First-principles data

Crystal, Space group, Method, Result
tetragonal Ba₂WO₄, "I4/mmm, No. 139", HSE, unit cell volume (Z = 2) 215.0 Å³; volume per atom 15.36 Å³
orthorhombic Li₂SrTaNbO₇, "Cmmm, No. 65", SevenNet-l3i5 (machine-learned potential), conventional cell volume (48 atoms) 591.8 Å³